First-principles data

| crystal | space group | case | functional | remark | result |
|---|---|---|---|---|---|
| CuRb2Cs3SbAs | No. 160 | - | PBEsol | - | formation energy -0.33 eV per atom |
| In6Cu6La | No. 12 | - | BLYP | - | density of states within about 0.4 eV of the Fermi level 0.293 states/eV per atom |
| ilmenite TiNiO3 | No. 148 | - | BLYP | - | electronic permittivity 7.95 |
| NiFeSrP2 | No. 119 | - | r2SCAN | - | plasma frequency 2.81 eV; rms Fermi velocity 3.71 ×10⁵ m/s; resistivity times mean free path 23.5 ×10⁻¹⁶ Ω m²; lowest plasma frequency 1.75 eV; highest plasma frequency 3.22 eV; resistivity times mean free path along best axis 18.0 ×10⁻¹⁶ Ω m² |
| Sr4Ti3Nb2O15 | R-3m | - | r²SCAN + spin-orbit coupling | - | r2SCAN gap with the coupling 2.11 eV |
| delta-GaSe | - | - | r²SCAN+rVV10 and r²SCAN | - | hole Frohlich coupling 0.534; hole polaron binding 17 meV; hole polaron mass 0.39 m_e; mean longitudinal polar phonon 31 meV |
| baddeleyite (ZrO2) | - | N at the O position complexed with Cl at the O position (NO–ClO) | PBE0 | - | binding energy (positive if they attract) (Cl_O(+1) + N_O(+2) → Cl_O–N_O(+3)) 0.30 eV; binding energy (positive if they attract) (Cl_O(+1) + N_O(-1) → Cl_O–N_O(0)) 0.25 eV; binding energy (positive if they attract) (Cl_O(0) + N_O(-1) → Cl_O–N_O(-1)) 0.15 eV |
| ordered Mg0.5Zn0.5Se | No. 26 | H interstitial (H_i) | HSE06 | - | transition level above valence band (+1/-1) 1.84 eV; transition level below conduction band (+1/-1) 1.16 eV |
| Ir4HfMg3 | No. 123 | - | r2SCAN | - | formation energy -0.65 eV per atom |
| Ga4Pd3Ba2Ge | No. 115 | - | r2SCAN | - | permittivity at 633 nm (ε1) -12; permittivity at 633 nm (ε2) 18 |
| NaCuSO4F | No. 15 | - | r²SCAN+U | - | mean Bader charge (Na) 0.91 e; mean Bader charge (Cu) 1.40 e; mean Bader charge (S) 4.06 e; mean Bader charge (O) -1.41 e; mean Bader charge (F) -0.73 e |
| PtIr3B3 | No. 148 | - | r2SCAN | metallic, and in good metals electrons carry most of the heat | bulk over shear modulus 3.36; longitudinal sound speed 4.58 km/s; transverse sound speed 2.11 km/s; mean sound speed 2.38 km/s; Debye temperature 306 K; minimum lattice thermal conductivity 0.92 W/(m K) |
| Ga2RhCo | No. 225 | (331) surface | PBEsol | - | work function 4.79 eV |
| Ba5As4 | No. 64 | - | r²SCAN+rVV10 | - | formation energy -1.38 eV per atom |
| CsAsSe2 | No. 61 | antisite As on the Se sublattice (AsSe), site 8c at 0.02 0.63 0.72 | r²SCAN+rVV10 with HSE06 band edges | - | unpaired electrons (charge +1) 0.00; unpaired electrons (charge 0) 1; unpaired electrons (charge -1) 0.00 |
| Ga2Ca3Si3 | No. 63 | - | r2SCAN | - | reflectance (450 nm) 45 %; reflectance (550 nm) 44 %; reflectance (633 nm) 40 %; reflectance (650 nm) 40 % |